Compound, Method, Remark, Result
amorphous GeO2-doped HfO2 (5 mol% GeO2), r2SCAN+rVV10, a learned potential made the glass; this method failed its lab check; its conductivities tend to be low, harmonic (Allen-Feldman) thermal conductivity at 600 K 0.983 W m-1 K-1
amorphous Te53Ge32Sb15, r2SCAN+rVV10, a learned potential made the glass; this method failed its lab check; its conductivities tend to be low, harmonic (Allen-Feldman) thermal conductivity at 600 K 0.168 W m-1 K-1
amorphous Ta2O5-doped ZrO2 (13.6 mol% Ta2O5), r2SCAN+rVV10, a learned potential made the glass; this method failed its lab check; its conductivities tend to be low, harmonic (Allen-Feldman) thermal conductivity at 100 K 0.447 W m-1 K-1; harmonic (Allen-Feldman) thermal conductivity at 150 K 0.636 W m-1 K-1; harmonic (Allen-Feldman) thermal conductivity at 200 K 0.774 W m-1 K-1; harmonic (Allen-Feldman) thermal conductivity at 250 K 0.873 W m-1 K-1; harmonic (Allen-Feldman) thermal conductivity at 400 K 1.03 W m-1 K-1; harmonic (Allen-Feldman) thermal conductivity at 500 K 1.08 W m-1 K-1
amorphous In2O3-ZnO-ZrO2 (molar ratio 37.9:33.1:29), r2SCAN+rVV10, a learned potential made the glass; this method failed its lab check; its conductivities tend to be low, harmonic (Allen-Feldman) thermal conductivity at 600 K 0.944 W m-1 K-1
amorphous Si0.79N0.16H0.05 (2.418 g/cc), r2SCAN+rVV10, a learned potential made the glass; this method failed its lab check; its conductivities tend to be low, harmonic (Allen-Feldman) thermal conductivity at 600 K 0.819 W m-1 K-1
amorphous Si44Te37Ge19, r2SCAN+rVV10, a learned potential made the glass; this method failed its lab check; its conductivities tend to be low, harmonic (Allen-Feldman) thermal conductivity at 600 K 0.172 W m-1 K-1
amorphous C42Si58 (2.481 g/cc), r2SCAN+rVV10, a learned potential made the glass; this method failed its lab check; its conductivities tend to be low, harmonic (Allen-Feldman) thermal conductivity at 100 K 0.446 W m-1 K-1; harmonic (Allen-Feldman) thermal conductivity at 150 K 0.677 W m-1 K-1; harmonic (Allen-Feldman) thermal conductivity at 200 K 0.831 W m-1 K-1; harmonic (Allen-Feldman) thermal conductivity at 250 K 0.932 W m-1 K-1; harmonic (Allen-Feldman) thermal conductivity at 400 K 1.08 W m-1 K-1; harmonic (Allen-Feldman) thermal conductivity at 500 K 1.12 W m-1 K-1
amorphous As20Te60S13Se7, r2SCAN+rVV10, a learned potential made the glass; this method failed its lab check; its conductivities tend to be low, harmonic (Allen-Feldman) thermal conductivity at 100 K 0.129 W m-1 K-1; harmonic (Allen-Feldman) thermal conductivity at 150 K 0.133 W m-1 K-1; harmonic (Allen-Feldman) thermal conductivity at 200 K 0.135 W m-1 K-1; harmonic (Allen-Feldman) thermal conductivity at 250 K 0.136 W m-1 K-1; harmonic (Allen-Feldman) thermal conductivity at 400 K 0.137 W m-1 K-1; harmonic (Allen-Feldman) thermal conductivity at 500 K 0.137 W m-1 K-1
amorphous S37Si30Ge19Te14, r2SCAN+rVV10, a learned potential made the glass; this method failed its lab check; its conductivities tend to be low, harmonic (Allen-Feldman) thermal conductivity at 100 K 0.162 W m-1 K-1; harmonic (Allen-Feldman) thermal conductivity at 150 K 0.182 W m-1 K-1; harmonic (Allen-Feldman) thermal conductivity at 200 K 0.191 W m-1 K-1; harmonic (Allen-Feldman) thermal conductivity at 250 K 0.197 W m-1 K-1; harmonic (Allen-Feldman) thermal conductivity at 400 K 0.204 W m-1 K-1; harmonic (Allen-Feldman) thermal conductivity at 500 K 0.206 W m-1 K-1
amorphous Si0.68Ca0.32O1.16N0.35, r2SCAN+rVV10, a learned potential made the glass; this method failed its lab check; its conductivities tend to be low, harmonic (Allen-Feldman) thermal conductivity at 600 K 1.06 W m-1 K-1
amorphous MgO/Y2O3-doped HfO2 (9.5 mol% MgO and 5.8 mol% Y2O3), r2SCAN+rVV10, a learned potential made the glass; this method failed its lab check; its conductivities tend to be low, harmonic (Allen-Feldman) thermal conductivity at 600 K 0.968 W m-1 K-1
amorphous SnO2-ZnO-Al2O3 (molar ratio 62.2:34.2:3.6), r2SCAN+rVV10, a learned potential made the glass; this method failed its lab check; its conductivities tend to be low, harmonic (Allen-Feldman) thermal conductivity at 100 K 0.446 W m-1 K-1; harmonic (Allen-Feldman) thermal conductivity at 150 K 0.595 W m-1 K-1; harmonic (Allen-Feldman) thermal conductivity at 200 K 0.699 W m-1 K-1; harmonic (Allen-Feldman) thermal conductivity at 250 K 0.772 W m-1 K-1; harmonic (Allen-Feldman) thermal conductivity at 400 K 0.887 W m-1 K-1; harmonic (Allen-Feldman) thermal conductivity at 500 K 0.922 W m-1 K-1
amorphous Te42Si41Ge17, r2SCAN+rVV10, a learned potential made the glass; this method failed its lab check; its conductivities tend to be low, harmonic (Allen-Feldman) thermal conductivity at 100 K 0.140 W m-1 K-1; harmonic (Allen-Feldman) thermal conductivity at 150 K 0.151 W m-1 K-1; harmonic (Allen-Feldman) thermal conductivity at 200 K 0.157 W m-1 K-1; harmonic (Allen-Feldman) thermal conductivity at 250 K 0.160 W m-1 K-1; harmonic (Allen-Feldman) thermal conductivity at 400 K 0.164 W m-1 K-1; harmonic (Allen-Feldman) thermal conductivity at 500 K 0.164 W m-1 K-1
amorphous HfO2-Ta2O5 (molar ratio 72.6:27.4), r2SCAN+rVV10, a learned potential made the glass; this method failed its lab check; its conductivities tend to be low, harmonic (Allen-Feldman) thermal conductivity at 600 K 0.872 W m-1 K-1
amorphous In2O3-SnO2-Al2O3 (molar ratio 60.2:30.5:9.3), r2SCAN+rVV10, a learned potential made the glass; this method failed its lab check; its conductivities tend to be low, harmonic (Allen-Feldman) thermal conductivity at 100 K 0.433 W m-1 K-1; harmonic (Allen-Feldman) thermal conductivity at 150 K 0.570 W m-1 K-1; harmonic (Allen-Feldman) thermal conductivity at 200 K 0.665 W m-1 K-1; harmonic (Allen-Feldman) thermal conductivity at 250 K 0.731 W m-1 K-1; harmonic (Allen-Feldman) thermal conductivity at 400 K 0.832 W m-1 K-1; harmonic (Allen-Feldman) thermal conductivity at 500 K 0.862 W m-1 K-1
amorphous Al2O3-doped La2O3 (19 mol% Al2O3), r2SCAN+rVV10, a learned potential made the glass; this method failed its lab check; its conductivities tend to be low, harmonic (Allen-Feldman) thermal conductivity at 100 K 0.422 W m-1 K-1; harmonic (Allen-Feldman) thermal conductivity at 150 K 0.554 W m-1 K-1; harmonic (Allen-Feldman) thermal conductivity at 200 K 0.637 W m-1 K-1; harmonic (Allen-Feldman) thermal conductivity at 250 K 0.691 W m-1 K-1; harmonic (Allen-Feldman) thermal conductivity at 400 K 0.766 W m-1 K-1; harmonic (Allen-Feldman) thermal conductivity at 500 K 0.788 W m-1 K-1
amorphous Hf58Ta30Si12 oxide, r2SCAN+rVV10, a learned potential made the glass; this method failed its lab check; its conductivities tend to be low, harmonic (Allen-Feldman) thermal conductivity at 100 K 0.355 W m-1 K-1; harmonic (Allen-Feldman) thermal conductivity at 150 K 0.481 W m-1 K-1; harmonic (Allen-Feldman) thermal conductivity at 200 K 0.576 W m-1 K-1; harmonic (Allen-Feldman) thermal conductivity at 250 K 0.648 W m-1 K-1; harmonic (Allen-Feldman) thermal conductivity at 400 K 0.771 W m-1 K-1; harmonic (Allen-Feldman) thermal conductivity at 500 K 0.812 W m-1 K-1
amorphous Si81Al13B6 oxide, r2SCAN+rVV10, a learned potential made the glass; this method failed its lab check; its conductivities tend to be low, harmonic (Allen-Feldman) thermal conductivity at 100 K 0.464 W m-1 K-1; harmonic (Allen-Feldman) thermal conductivity at 150 K 0.642 W m-1 K-1; harmonic (Allen-Feldman) thermal conductivity at 200 K 0.766 W m-1 K-1; harmonic (Allen-Feldman) thermal conductivity at 250 K 0.856 W m-1 K-1; harmonic (Allen-Feldman) thermal conductivity at 400 K 1.02 W m-1 K-1; harmonic (Allen-Feldman) thermal conductivity at 500 K 1.08 W m-1 K-1
amorphous SnO2-In2O3-WO3-ZnO (molar ratio 74.7:9.9:8.8:6.6), r2SCAN+rVV10, a learned potential made the glass; this method failed its lab check; its conductivities tend to be low, harmonic (Allen-Feldman) thermal conductivity at 100 K 0.424 W m-1 K-1; harmonic (Allen-Feldman) thermal conductivity at 150 K 0.561 W m-1 K-1; harmonic (Allen-Feldman) thermal conductivity at 200 K 0.657 W m-1 K-1; harmonic (Allen-Feldman) thermal conductivity at 250 K 0.723 W m-1 K-1; harmonic (Allen-Feldman) thermal conductivity at 400 K 0.827 W m-1 K-1; harmonic (Allen-Feldman) thermal conductivity at 500 K 0.859 W m-1 K-1
amorphous Ge50Te30Sn15Sb5, r2SCAN+rVV10, a learned potential made the glass; this method failed its lab check; its conductivities tend to be low, harmonic (Allen-Feldman) thermal conductivity at 100 K 0.177 W m-1 K-1; harmonic (Allen-Feldman) thermal conductivity at 150 K 0.187 W m-1 K-1; harmonic (Allen-Feldman) thermal conductivity at 200 K 0.191 W m-1 K-1; harmonic (Allen-Feldman) thermal conductivity at 250 K 0.193 W m-1 K-1; harmonic (Allen-Feldman) thermal conductivity at 400 K 0.195 W m-1 K-1; harmonic (Allen-Feldman) thermal conductivity at 500 K 0.196 W m-1 K-1
"amorphous ZnO-SnO2-In2O3 (41.1 mol% SnO2 and 11.1 mol% In2O3, balance ZnO)", r2SCAN+rVV10, a learned potential made the glass; this method failed its lab check; its conductivities tend to be low, harmonic (Allen-Feldman) thermal conductivity at 600 K 0.908 W m-1 K-1
amorphous Al65Ti19Sr16 oxide, r2SCAN+rVV10, a learned potential made the glass; this method failed its lab check; its conductivities tend to be low, harmonic (Allen-Feldman) thermal conductivity at 100 K 0.471 W m-1 K-1; harmonic (Allen-Feldman) thermal conductivity at 150 K 0.702 W m-1 K-1; harmonic (Allen-Feldman) thermal conductivity at 200 K 0.873 W m-1 K-1; harmonic (Allen-Feldman) thermal conductivity at 250 K 0.999 W m-1 K-1; harmonic (Allen-Feldman) thermal conductivity at 400 K 1.21 W m-1 K-1; harmonic (Allen-Feldman) thermal conductivity at 500 K 1.28 W m-1 K-1
amorphous Si0.44Al0.33Ca0.23O0.64N0.64, r2SCAN+rVV10, a learned potential made the glass; this method failed its lab check; its conductivities tend to be low, harmonic (Allen-Feldman) thermal conductivity at 100 K 0.463 W m-1 K-1; harmonic (Allen-Feldman) thermal conductivity at 150 K 0.700 W m-1 K-1; harmonic (Allen-Feldman) thermal conductivity at 200 K 0.871 W m-1 K-1; harmonic (Allen-Feldman) thermal conductivity at 250 K 0.995 W m-1 K-1; harmonic (Allen-Feldman) thermal conductivity at 400 K 1.20 W m-1 K-1; harmonic (Allen-Feldman) thermal conductivity at 500 K 1.27 W m-1 K-1
amorphous Si58C19H16O7 at 2.481 g/cm³, r2SCAN+rVV10, a learned potential made the glass; this method failed its lab check; its conductivities tend to be low, harmonic (Allen-Feldman) thermal conductivity at 600 K 0.849 W m-1 K-1